First-principles data

compound  symmetry  theory  remark  result
Pd3Sn2S2  R-3m  r2SCAN+rVV10  -  cell volume per atom 19.1 Å3/atom
Y(NO3)3  P2_1/c  r2SCAN+rVV10  -  theoretical E_gap 3.91 eV
crystalline NbV on amorphous Al2O3 with 4.5 O/nm² between them  -  r²SCAN  a learned potential made the glass; this method failed its lab check  Φm,eff 4.231 eV
Ta4C2SiGe  P-6m2  r²SCAN  -  DOS near EF (about ±0.2 eV) 0.301 states/eV per atom